Simulation summary

orthorhombic InGa2P4H3 (Cmc21, #36) by hybrid DFT (HSE06) -> calculated smallest direct gap 2.26 eV, mass per unit volume 3.43 g cm⁻³, energy relative to competing phases 77 meV per atom
CsTlF4 (P4/mmm) by hybrid DFT (HSE06) -> calculated smallest direct gap 5.46 eV